tetragonal Ca2Ir4InGe3 (P-4m2, no. 115); r²SCAN (remark: metallic, and in good metals electrons carry most of the heat); B/G: 3.25; longitudinal sound velocity v_L: 4.36 km/s; shear wave velocity: 2.04 km/s; mean sound speed: 2.29 km/s; Debye temperature T_D: 257 K; theoretical minimum κ_L: 0.67 W m⁻¹ K⁻¹